Simulation summary

| Formula | Space group | System | measured | Theory | Remark | Formation energy [eV per atom] |
|---|---|---|---|---|---|---|
| ZnCoP2O7 | P-1 | - | - | r2SCAN+U | - | -2.2 |
| Hf5CrRu4 | Pmma | - | - | r²SCAN | - | -0.7 |
| triclinic Br$_{8}$Fe$_{2}$Tl$_{3}$ | P1 | - | - | r2SCAN+U+rVV10 | - | -0.8 |
| tetragonal AsLaPd$_{2}$Sb | P4/nmm | - | - | r2SCAN+SOC | - | -1.0 |
| portlandite CaH$_{2}$O$_{2}$ | - | - | formation enthalpy -229 kcal/mol (298 K) | r2SCAN+rVV10 | - | -2.1 |
| Ba4H4ICl3 | I4mm | - | - | SCAN+rVV10 | - | -1.8 |
| orthorhombic Ge$_{3}$Sc | Cmcm | - | - | r2SCAN+rVV10 | - | -0.4 |
| monoclinic BLaS$_{3}$ | C2/m | - | - | r²SCAN | - | -1.5 |
| trigonal ordered Mg$_{0.5}$Zn$_{1.5}$CuO$_{3}$ | P31m | - | - | MACE-MPA-0 (machine-learned potential) | - | -1.4 |
| tetragonal CrMnPt$_{6}$ | P4/mmm | - | - | LDA | doubtful: it includes the strain energy of another functional's geometry | -0.2 |
| monoclinic PdSr$_{4}$Zn | C2/c | - | - | r²SCAN | - | -0.2 |
| cubic ordered Cs$_{0.25}$Li$_{0.75}$Br | Pm-3m | - | - | PBEsol | - | -1.4 |
| hexagonal Fe$_{12}$Nd$_{2}$P$_{7}$ | P-6 | - | - | r²SCAN | - | -0.5 |
| SrMn2O4 | Pbcm | - | - | r2SCAN+U | - | -2.4 |
| Sn4B2TeSe | P-6m2 | - | - | PBEsol | - | 0.3 |
| GdNiAl4Ge2 | R-3m | - | - | r²SCAN | - | -0.5 |
| tetragonal AlRu$_{2}$Si | P4/mmm | - | - | r²SCAN | - | -0.8 |
| tetragonal Ag$_{2}$Sc$_{3}$Zn | P4/mmm | - | - | PBEsol | - | -0.3 |
| FrSb2S4 | P-1 | - | - | r2SCAN+rVV10 | - | -0.6 |
| TaMoVCrC2 | Pm | 1 + 1 superlattice | - | AM05 | doubtful: it includes the strain energy of another functional's geometry | -0.3 |
| WRh2Al | P4/mmm | - | - | LDA | doubtful: it includes the strain energy of another functional's geometry | -0.6 |
| Rb2Gd2TeS3 | P3m1 | - | - | r2SCAN+rVV10 | - | -2.0 |
| Cu4O3 | I41/amd | - | - | r2SCAN+U+rVV10 | - | -0.7 |
| monoclinic Ge$_{2}$Mg$_{2}$N$_{3}$P | C2 | - | - | PET-OMAD-S (machine-learned potential) | - | -0.5 |
| NaPF6 | Fm-3m | - | - | r²SCAN | - | -3.0 |
| La2Rh4InSb3 | P-4m2 | - | - | r²SCAN | - | -0.9 |
| In$_{0.889}$Ga$_{0.111}$Sb | F-43m | chemically disordered alloy | - | r2SCAN+rVV10 | - | -0.2 |
| monoclinic Ag$_{2}$O$_{5}$Ti$_{2}$ | C2/m | ISPIN = 1 | - | r²SCAN | - | -2.3 |
| tetragonal Bi$_{2}$Cs$_{2}$Gd$_{2}$S | I4/mmm | - | - | r2SCAN+rVV10 | - | -1.2 |
| BaScCuTe3 | Cmcm | - | - | r2SCAN+SOC | doubtful: it includes the strain energy of another functional's geometry | -1.4 |
| cubic Mn$_{3}$Sn$_{2}$Ti$_{3}$ | Pn-3m | - | - | r²SCAN | - | -0.2 |
| Ta2Nb3W3 | Immm | - | - | r²SCAN | - | 0.0 |